Computed values

| compound | space group | method | result |
|---|---|---|---|
| Ta2NbN3 | Amm2 | SevenNet-l3i5 (machine-learned potential) | conventional cell volume (Z = 2) 132.2 Å³; volume per atom 11.01 Å³ |
| K2ClBr | C2/m, no. 12 | optB88-vdW | volume of the conventional unit cell 528.3 Å³; number of atoms in the cell 16; volume per atom 33.02 Å³ |
| SnAl2PbO6 | Amm2, no. 38 | HSE06 | conventional cell volume (Z = 2) 224.8 Å³ |
| WMo7Nb2Ta | Cm, no. 8 | MACE-MPA-0 (machine-learned potential) | cell volume V (Z = 2) 360.4 Å³; volume per atom 16.38 Å³ |
| NbHfSi | Ima2, no. 46 | r2SCAN | unit-cell volume 207.7 Å³; number of formula units Z 4 |
| ZrAg2CaF8 | I-4, no. 82 | r2SCAN | unit cell volume 336.5 Å³; number of atoms in the cell 24 |
| ZrHfN2 | I41/amd, no. 141 | PBEsol | volume of the unit cell (16 atoms) 185.3 Å³ |
| TcP2 | Pnnm, no. 58 | r2SCAN+rVV10 | unit cell volume 89.82 Å³; number of formula units Z 2 |
| Mg2YCSb | P4/mmm | r2SCAN | unit-cell volume (Z = 1) 97.85 Å³ |
| HfCo2Ge2 | I4/mmm, no. 139 | PBEsol | unit-cell volume (Z = 2) 140.0 Å³ |
| Mg3Hg2ZnS6 | P3m1 | LDA | cell volume (Z = 1) 268.1 Å³ |
| Al4BP5 | R3m, no. 160 | HSE12 | unit-cell volume (hexagonal axes, Z = 3) 560.9 Å³ |
| Ti2V4Mo3C9 | P-6m2 | r2SCAN | unit-cell volume 175.3 Å³; number of formula units Z 1; volume per atom 9.740 Å³ |
| Heusler AlRh2Mn | - | HSE06 | cell volume 219.5 Å³; number of formula units Z 4 |
| W4Cr9 | R-3m | r2SCAN+rVV10 | volume of the conventional unit cell (hexagonal axes) 498.2 Å³; number of formula units Z 3 |
| TiAgTlTe3 | P21/m, no. 11 | r2SCAN | cell volume (12 atoms) 346.6 Å³; volume per atom 28.88 Å³ |
| NiMnSrSi2 | C2, no. 5 | PBEsol | cell volume V (Z = 6) 491.9 Å³; volume per atom 16.40 Å³ |
| In4AlP5 | R3m | PET-OMAD-S (machine-learned potential) | unit cell volume (hexagonal axes) 730.7 Å³; number of formula units Z 3 |
| OsCrO4 | Cmmm, no. 65 | r2SCAN+U | cell volume (Z = 2) 123.7 Å³ |
| Zr5S4Se6 | C2/m, no. 12 | rev-vdW-DF2 | volume of the conventional unit cell 723.1 Å³; number of formula units Z 2 |
| V2Pd2C | R-3m | r2SCAN+D3(BJ)-ATM | unit cell volume (hexagonal axes) 183.9 Å³; number of atoms in the cell 15 |
| AgPN2 | I-42d | PBEsol | unit cell volume (16 atoms) 174.3 Å³ |
| TlY2RbS4 | P-6m2, no. 187 | MACE-MPA-0 (machine-learned potential) | cell volume V 218.6 Å³; number of formula units Z 1; volume per atom 27.32 Å³ |
| Dy3TaO7 | C2221 | r2SCAN | unit cell volume 583.4 Å³; number of formula units Z 4; volume per atom 13.26 Å³ |